First-principles data

Al4 As1 P2 Sb1 [No. 121] | PBEsol | volume of the conventional unit cell 367.8 Å³ | number of formula units Z 2
Ag1 Zr2 [No. 139] | EAM (force field) (remark: doubtful: it relaxed to a cell whose proportions differ from the given one's by over 8%) | volume of the conventional unit cell 128.4 Å³ | number of atoms in the cell 6
H1 Rh1 S2 [No. 31] | LDA | volume of the conventional unit cell (8 atoms) 119.4 Å³
Se2 Sn1 [No. 43] | PBEsol | volume of the conventional unit cell (72 atoms) 2412 Å³
Co4 Ni3 Pd1 [No. 123] | r²SCAN | volume of the conventional unit cell 90.16 Å³ | number of formula units Z 1 | volume per atom 11.27 Å³
B2 In1 Mn2 [No. 65] | PET-OMat-S (machine-learned potential) | volume of the conventional unit cell (10 atoms) 105.7 Å³ | volume per atom 10.57 Å³
K1 Rh1 S2 [No. 160] | HSE06 | volume of the conventional unit cell (hexagonal axes) 239.5 Å³ | number of formula units Z 3
CoPd2Be3 [P4/mmm] | r²SCAN | volume of the conventional unit cell (Z = 1) 61.20 Å³
Au2CdSiSeTe3 [Cm] | SevenNet-l3i5 (machine-learned potential) | volume of the conventional unit cell (Z = 2) 490.5 Å³
Mg2PBr [R3m] | PET-OMAD-S (machine-learned potential) | volume of the conventional unit cell (hexagonal axes, 12 atoms) 322.8 Å³
ilmenite-type ZnTiO3 [R-3] | PBE | volume of the conventional unit cell (hexagonal axes) 319.8 Å³ | number of atoms in the cell 30 | volume per atom 10.66 Å³
As1 I1 Mg2 [No. 160] | PBE | volume of the conventional unit cell (hexagonal axes) 397.5 Å³ | number of formula units Z 3
Nb1 W7 [No. 65] | MACE-MPA-0 (machine-learned potential) | volume of the conventional unit cell (16 atoms) 260.2 Å³
cubic CoO [No. 225] | PBE+U | volume of the conventional unit cell 79.92 Å³ | number of formula units Z 4
Al1 Fe1 O2 Sr6 [No. 225] | r²SCAN (remark: doubtful) | volume of the conventional unit cell (40 atoms) 1099 Å³
Mo5 Ta1 Zr2 [No. 139] | r2SCAN+SOC | volume of the conventional unit cell 276.0 Å³ | number of formula units Z 2
Hg1 Te2 Zn1 [No. 8] | LDA | volume of the conventional unit cell 482.0 Å³ | number of formula units Z 4
Ga1 Nb4 Si1 [No. 97] | r²SCAN | volume of the conventional unit cell 200.1 Å³ | number of formula units Z 2 | volume per atom 16.67 Å³
Ti4InC2Te [P-6m2] | r²SCAN | volume of the conventional unit cell (8 atoms) 120.8 Å³
Ni2 Pd1 [No. 164] | MACE-MPA-0 (machine-learned potential) | volume of the conventional unit cell 37.89 Å³ | number of formula units Z 1
C2 Mg1 N4 Zn1 [No. 24] | r²SCAN | volume of the conventional unit cell (32 atoms) 429.2 Å³
As1 V1 [No. 194] | r2SCAN+rVV10 | volume of the conventional unit cell 64.60 Å³ | number of atoms in the cell 4
ScPtSn [F-43m] | r²SCAN | volume of the conventional unit cell (12 atoms) 259.4 Å³ | volume per atom 21.62 Å³
ordered MoS0.5Se1.5 [No. 31] | r2SCAN+rVV10 | volume of the conventional unit cell 247.2 Å³ | number of atoms in the cell 12
Bi2 In2 Sb2 Se9 [No. 12] | rev-vdW-DF2 | volume of the conventional unit cell 823.7 Å³ | number of atoms in the cell 30 | volume per atom 27.46 Å³
Mo3 Nb1 Se8 [No. 25] | GFN1-xTB (tight binding) (remark: doubtful: it relaxed to a cell whose proportions differ from the given one's by over 8%) | volume of the conventional unit cell 230.7 Å³ | number of formula units Z 1
ordered Sn0.5Ge0.5 [No. 166] | PET-MAD-S 1.6 (machine-learned potential) | volume of the conventional unit cell (hexagonal axes) 348.6 Å³ | number of atoms in the cell 12
Cd2 Eu1 P2 [No. 164] | revPBE | volume of the conventional unit cell 120.2 Å³ | number of formula units Z 1
Ru2 Ta1 Ti1 [No. 166] | r²SCAN | volume of the conventional unit cell (hexagonal axes) 361.7 Å³ | number of atoms in the cell 24 | volume per atom 15.07 Å³
Ni9 Si2 Ti1 [No. 123] | r²SCAN | volume of the conventional unit cell 128.6 Å³ | number of atoms in the cell 12
matlockite-type BaFBr | r²SCAN | volume of the conventional unit cell (Z = 2) 152.5 Å³ | volume per atom 25.42 Å³
ordered MoS1.75Se0.25 [No. 8] | PET-MAD-S 1.6+D3(BJ) (machine-learned potential) | volume of the conventional unit cell 437.4 Å³ | number of atoms in the cell 24 | volume per atom 18.22 Å³